Simulation summary

At the r2SCAN+rVV10 level, SnAs₂O₅ (No. 15) shows a unit cell volume (32 atoms) of 412.5 Å³ and a volume per atom of 12.89 Å³.

At the LDA level, AgCo₂AlTe₄ (No. 121) (remark: not the ground state; doubtful) shows a unit cell volume of 403.8 Å³ and a number of atoms in the cell of 16.

According to rev-vdW-DF2, PbO (No. 64) has a unit cell volume of 305.0 Å³ and a number of atoms in the cell of 16.

According to AM05, YSn₃Sb₄ (No. 221) has a unit cell volume of 234.6 Å³ and a number of formula units Z of 1.

At the r²SCAN level, BaSr2Mg (I4/mmm) shows a unit cell volume of 788.0 Å³ and a number of atoms in the cell of 16.

According to r²SCAN, InF₃ (No. 62) has a unit cell volume of 247.7 Å³, a number of formula units Z of 4 and a volume per atom of 15.48 Å³.

At the GGA-PBE level, Rb₂ScAgBr₆ (No. 225) shows a unit cell volume (Z = 4) of 1351 Å³.

According to r2SCAN+U, CaLaTiMoO₆ (No. 4) has a unit cell volume (Z = 2) of 247.2 Å³.

At the r²SCAN level, Zr₂RuSi₂ (No. 71) shows a unit cell volume (10 atoms) of 167.2 Å³ and a volume per atom of 16.72 Å³.

According to r²SCAN, KPt₄Si₄ (No. 97) has a unit cell volume (18 atoms) of 325.8 Å³.

According to LDA, C15 CaPd₂ has a unit cell volume (Z = 8) of 425.9 Å³.

According to rigid-ion Morse (force field), SnO₂ (No. 180) has a unit cell volume (9 atoms) of 216.3 Å³ and a volume per atom of 24.03 Å³.

At the r2SCAN+rVV10 level, Tl₆SnI₁₀ (No. 162) shows a unit cell volume of 1269 Å³, a number of atoms in the cell of 34 and a volume per atom of 37.33 Å³.

At the MACE-MPA-0 (machine-learned potential) level, Ag₂AlGaGeO₆ (No. 5) shows a unit cell volume of 283.8 Å³ and a number of atoms in the cell of 22.

According to r2SCAN+rVV10, Li₅IrPt₄In₆ (No. 216) has a unit cell volume (Z = 8) of 2115 Å³.

At the r2SCAN+rVV10 level, Sr₄ZnN (No. 12) shows a unit cell volume (Z = 4) of 845.0 Å³ and a volume per atom of 35.21 Å³.

According to optB88-vdW, IrAu₇ (No. 225) has a unit cell volume of 560.0 Å³ and a number of formula units Z of 4.

According to r²SCAN, Sm₅Pt₂Te₂ (No. 64) has a unit cell volume (Z = 4) of 1004 Å³.

At the r²SCAN level, InBiTe₂ (No. 15) shows a unit cell volume (16 atoms) of 556.6 Å³.

At the PET-OMAD-S+D3(BJ) (machine-learned potential) level, γ-InSe shows a unit cell volume (hexagonal axes) of 327.6 Å³ and a number of formula units Z of 6.

According to r2SCAN+D3(BJ), CaCd₃O₄ (No. 221) has a unit cell volume of 104.1 Å³, a number of atoms in the cell of 8 and a volume per atom of 13.02 Å³.

According to vdW-DF2, CoTiO₃ (No. 148) has a unit cell volume (hexagonal axes) of 329.7 Å³ and a number of atoms in the cell of 30.

At the r²SCAN level, V₆InSn (No. 200) shows a unit cell volume (8 atoms) of 120.8 Å³ and a volume per atom of 15.10 Å³.

At the r²SCAN level, PtAgBi₂ (No. 164) shows a unit cell volume (Z = 1) of 98.13 Å³.

At the GGA-PBE level, KFe2Ni4Se2 (P4/mmm) shows a unit cell volume (9 atoms) of 145.5 Å³.

At the MACE-MPA-0 (machine-learned potential) level, CuAu-ordered Ga₂PAs shows a unit cell volume of 88.81 Å³ and a number of atoms in the cell of 4.

At the GGA-PBEsol level, CoRh4Ni2Cu (P4mm) shows a unit cell volume (Z = 1) of 97.34 Å³.

At the r2SCAN+D3(BJ) level, TiBr2Cl (Ama2) shows a unit cell volume of 428.7 Å³ and a number of atoms in the cell of 16.

According to GGA-PBEsol, La₃TaN₄ (No. 12) has a unit cell volume (16 atoms) of 243.4 Å³.

According to GGA-PBEsol, SrNiPdSi (P-3m1) has a unit cell volume of 155.3 Å³ and a number of formula units Z of 2.

According to PBE+D3(BJ), 3R-MoSSe (No. 160) has a unit cell volume (hexagonal axes) of 165.5 Å³ and a number of atoms in the cell of 9.

According to mBEEF, KPN2 (Fd-3m) has a unit cell volume (32 atoms) of 404.8 Å³.